DFT results

Q: What does SevenNet-l3i5 (machine-learned potential) give for MnCu₃N (space group No. 123) (remark: not the ground state)?
A: The unit-cell volume (Z = 1) is 57.24 Å³.

Task: estimate the r2SCAN result for Sr4IrZn3 (space group Pm).
Answer: volume of the unit cell (8 atoms) 236.2 Å³